{"formula": "TaNiRhGa", "sg": "I-4m2", "xc": "r²SCAN + SOC", "magnetic polarization J (spin only) [T]": 0.21}
{"formula": "orthorhombic Hf₄CoRu₃", "sg": "Pmmm, #47", "xc": "r²SCAN + SOC", "magnetic polarization J (spin only) [T]": 0.10}
{"formula": "orthorhombic Co₂Pt", "sg": "Immm, #71", "xc": "r²SCAN + SOC", "magnetic polarization J (spin only) [T]": 1.33}
{"formula": "rhombohedral Co₂Ni₆Cu₃", "sg": "R3̄m, #166", "xc": "r²SCAN + SOC", "magnetic polarization J (spin only) [T]": 0.71}